Calculated properties

formula & space group & method & result \\
\hline
Ga2Al2NP3 & Cm & HSE06 & cell volume 280.2 Å³; number of atoms in the cell 16; volume per atom 17.51 Å³ \\
Be1 Hg1 Pb1 Se4 & Ama2 & PBEsol & volume of the unit cell (Z = 4) 720.4 Å³; volume per atom 25.73 Å³ \\
WRuSi & F-43m & MACE-MPA-0 (machine-learned potential) & unit cell volume (12 atoms) 200.5 Å³; volume per atom 16.71 Å³ \\
Pb4SSeTe2 & Cmmm & PET-OMat-S (machine-learned potential) & cell volume 515.6 Å³; number of formula units Z 2 \\
Ag2 Hf1 O6 Te1 & R3 & r2SCAN & unit cell volume (hexagonal axes, Z = 3) 415.4 Å³ \\
Co3 Ge4 Pd1 & C2/m & SevenNet-0 (machine-learned potential) & volume of the conventional unit cell 223.7 Å³; number of formula units Z 2 \\
N5 Sc1 Zr3 & P63/mmc & r2SCAN & cell volume 258.7 Å³; number of formula units Z 2 \\
ordered AlP0.5Sb0.5 & R3m & PBEsol & cell volume V (hexagonal axes) 295.5 Å³; number of atoms in the cell 12; volume per atom 24.62 Å³ \\
ScTiCu2 & P4/mmm & PET-OMat-S (machine-learned potential) & unit cell volume 63.48 Å³; number of formula units Z 1 \\
Sr(OH)Cl·4H2O & P-1 & r2SCAN+rVV10 & cell volume (32 atoms) 309.1 Å³ \\
AgPd4O8 & C2/m & r2SCAN & unit cell volume 361.9 Å³; number of formula units Z 2 \\
Al2 Ir1 Mg1 & Fm-3m & r2SCAN+rVV10 & cell volume 233.0 Å³; number of formula units Z 4; volume per atom 14.56 Å³ \\